First-principles data

According to HSE06 + spin-orbit coupling, electrons in ZnWO4 in C2/c has a S at carrier concentration 1e+18 cm⁻³ and T = 600 K of -746 uV/K, a S at carrier concentration 1e+19 cm⁻³ and T = 600 K of -548 uV/K, a S at carrier concentration 1e+20 cm⁻³ and T = 600 K of -351 uV/K and a S at carrier concentration 1e+21 cm⁻³ and T = 600 K of -163 uV/K.
According to r2SCAN meta-GGA, orthorhombic NdIrGe in Pnma, no. 62 (remark: 4f moments left out) has a magnetic moment of 0.0 μB/atom.
At the r2SCAN+rVV10 level, amorphous 79SnO2–21SiO2 (mol%) (remark: a learned potential made the glass; this method failed its lab check; its conductivities tend to be low) shows an AF thermal conductivity at 300 K of 0.676 W/(m K) and a thermal diffusivity a (T = 300 K) of 0.291 mm²/s.
At the DFT (PBEsol) level, monoclinic Ge6S5 in C2/m, no. 12 shows a density of 4.747 g/cc, a mean nearest-neighbour (NN) spacing of 2.523 Å, a lattice constant a of 6.202 Å, a unit-cell edge length b of 11.58 Å, a unit-cell parameter c of 6.289 Å and an interaxial angle β in the conventional cell of 112.6 °.
According to DFT (PBEsol), GaAl3P2Bi2 in R3m has a stiffness matrix element C44 of 23.95 GPa, a ν_VRH of 0.294, a longitudinal sound speed in the polycrystalline material of 4.207 km/s, a polycrystalline transverse sound velocity of 2.273 km/s and a Debye temperature derived from elastic moduli of 255.9 K.
According to r2SCAN+rVV10, the (001) surface plane of monoclinic In3SbS6 in P21/m, no. 11 (S-terminated, with In, S and In beneath) has a specific surface energy of 0.5 J m⁻².
At the r2SCAN meta-GGA level, antifluorite Ca2Ge (+0.75% (001) biaxial strain) shows a density of 2.707 g/cc, a mean nearest-neighbour (NN) spacing of 3.122 Å, a shortest Ge–neighbor distance in the first coordination shell of 3.122 Å, a maximum first-shell Ge–neighbour separation r_max of 3.122 Å and a lattice strain perpendicular to the (001) planes of -0.229 %.
At the r2SCAN meta-GGA level, Y3Mg2 in P4/mmm shows a bulk modulus B0 of 43 GPa.
At the HSE06 hybrid DFT level, cubic Ru7Co in Fm-3m, no. 225 shows a bulk modulus B0 of 346 GPa.
At the r2SCAN+rVV10 level, delta-CsSnI3 shows a B/G ratio of 2.03, a speed of sound (longitudinal) of 2.35 km/s, a shear wave velocity of 1.28 km/s, a Debye velocity of 1.43 km/s, a Debye temperature of 121 K and a glass limit of κ_lat of 0.22 W/(m K).
According to r2SCAN meta-GGA, Sc4AlN5 in I4/m has a magnetic moment of 0.0 μB/atom.
At the r2SCAN + spin-orbit coupling level, conduction electrons in trigonal LaAlTeO6 in P-31c, no. 163 shows a S at carrier concentration 1e+18 cm⁻³ and T = 900 K of -628 uV/K, a S at carrier concentration 1e+19 cm⁻³ and T = 900 K of -430 uV/K, a S at carrier concentration 1e+20 cm⁻³ and T = 900 K of -242 uV/K and a S at carrier concentration 1e+21 cm⁻³ and T = 900 K of -103 uV/K.
According to r2SCAN meta-GGA, tetragonal Sr4Al6CrO16 in I-4m2, no. 119 (remark: has imaginary modes) has an electronic dielectric constant of 2.64, a RI of 1.62, a birefringence Δn of 0.005, a normal-incidence reflectance below the band gap of 0.057, an αe of 35.6 Å³ per formula unit and a max. polar LO freq. of 992 cm⁻¹.
At the r2SCAN+rVV10 level, PtRhSe4 in P2/m shows a shear modulus of elasticity of 34.2 GPa, an E of 87.8 GPa, a Poisson's ratio (μ) of 0.28, a density of 8.54 g/cc, a hydrostatic bulk modulus of 59.7 GPa and a universal anisotropy index A^U of 1.5.
According to HSE06 hybrid DFT, trigonal SnGeSi in P3m1, no. 156 (+2% equibiaxial strain in (0001), other strain components zero) has a min. optical phonon freq. at Γ (imag. as negative) of 50.17 cm⁻¹.
According to HSE06 hybrid DFT, TlYO3 in P63cm has a computed lowest direct bandgap of 2.47 eV.
At the r2SCAN + spin-orbit coupling level, tetragonal SrCrMnP2 in I-4m2, no. 119 shows a magnetocrystalline anisotropy constant of 0.50 MJ/m³ and a magnetic anisotropy energy (MAE) of 0.15 meV per magnetic atom.
At the r2SCAN+rVV10 with HSE06 band edges level, a vacant sulfur site (VS) in low-temperature GeS2 in Fdd2, no. 43 (Wyckoff site 16b, x = 0.06, y = 0.37, z = 0.82, growth conditions minimizing the defect formation energy) shows a defect formation energy E^f for a mid-gap Fermi level of 0.95 eV.
According to HSE06 hybrid DFT, cubic Pb2La2O7 in Fd-3m, no. 227 has a computed lowest direct bandgap of 2.14 eV.
According to r2SCAN meta-GGA, tetragonal Hf2GaSb3 in P-4m2, no. 115 has a reflectance at 450 nm of 50 %, a reflectance at 550 nm of 43 %, a reflectance at 633 nm of 45 % and a reflectance at 650 nm of 44 %.
At the vdW-DF2 level, LiY2C3O9F in P-6m2 shows a formation energy per atom of -2.6 eV/atom.
According to r2SCAN meta-GGA, tetragonal Ni6GaAs in P4/mmm, no. 123 has an As 4s orbital occupancy per atom of 1.7, an occupied As 4s band center relative to the Fermi level of -12.66 eV, an As 4p orbital occupancy per atom of 3.6 and an occupied As 4p band center relative to the Fermi level of -5.87 eV.
According to r2SCAN meta-GGA, HfZrPt4Al2 in P-6m2 has an average imaginary part of the interband relative permittivity (800–2500 nm) of 14.
At the r2SCAN meta-GGA level, hexagonal Mg7Tl in P-6m2, no. 187 shows a density of 3.452 g/cc, a mean nearest-neighbour (NN) spacing of 3.153 Å, a lattice constant a of 6.348 Å, a unit-cell parameter c of 5.163 Å and a ⟨d⟩ from the Tl site to its 12 NNs of 3.177 Å.
According to DFT-LDA, hexagonal TiMoS4 in P-6m2, no. 187 has a V/N of 17 Å³/atom.
According to r2SCAN meta-GGA, Ti2Fe2Ir2ZnAl in P-4m2 has a C11 of 352 GPa, a C12 of 79.2 GPa, a C13 of 136 GPa, a C33 of 313 GPa, a C44 of 119 GPa and a C66 of 40.4 GPa.
According to r2SCAN meta-GGA, trigonal Tl2Rh2SnS6 in P-31m, no. 162 has a formation energy per atom of -0.6 eV/atom.
At the HSE06 hybrid DFT level, the (10-10) surface plane of trigonal Mg3Ta6O11 in P-3m1, no. 164 (terminated by a half-occupied layer of O, with MgO beneath, from the bulk band edges) shows a surface IP of 4.2 eV.
At the r2SCAN+rVV10 level, monoclinic As2P in Cm, no. 8 shows a C44 of 41.6 GPa, a C55 of 12.6 GPa, a C66 of 11.1 GPa, a C15 of 6.4 GPa, a C25 of 1.5 GPa and a C35 of 3.4 GPa.
At the r2SCAN+rVV10 with HSE06 band edges level, cubic InSb(100) contacted by fcc Au(100) (remark: this method failed a lab check: a barrier's change between two metals on one substrate) shows an n-SBH of 0.145 eV and a p-SBH of 0.0715 eV. When Au on InSb is measured, the Schottky barrier for electrons is 0.17 eV and the Schottky barrier for holes is 0 eV (interface Fermi level relative to valence-band maximum).
At the r2SCAN meta-GGA level, tetragonal NaFeAs in P4/nmm, no. 129 shows a root-mean-square displacement of Na along one axis at 0 K of 0.069 Å, a root-mean-square displacement of Fe along one axis at 0 K of 0.045 Å and a root-mean-square displacement of As along one axis at 0 K of 0.042 Å.
According to r2SCAN+rVV10, ScPS4 in P-1 has a maximum phonon wavenumber of 628 cm⁻¹, a zone-center wavenumber νLO of the highest longitudinal mode of 628 cm⁻¹, an average phonon frequency of 271 cm⁻¹, a ΘD from the first moment of the phonon DOS of 520 K, a maximum phonon gap width Δω_max of 91 cm⁻¹ and a vibrational energy at 0 K of 50.5 meV per atom.